DFT results

YCuOTe [#129] by PET-OMat-S (machine-learned potential) -> lowest optical-branch frequency at the BZ center (negative for an imaginary mode) 50.40 cm⁻¹
Mg₁₄SiBi [#38] by r2SCAN meta-GGA -> abs. cross section per particle volume (small sphere in water, 400–700 nm) 6.7 μm²/μm³, abs. cross section per particle volume (small sphere in water, 700–1350 nm) 1.5 μm²/μm³
AgZnAsS₃ [#9] by r2SCAN meta-GGA (remark: without LO-TO splitting) -> highest Γ-point phonon frequency 383 cm⁻¹
alumina [#12] by r2SCAN meta-GGA -> single-axis rms displacement u_rms (Al, 298 K) 0.056 Å, single-axis rms displacement u_rms (O, 298 K) 0.061 Å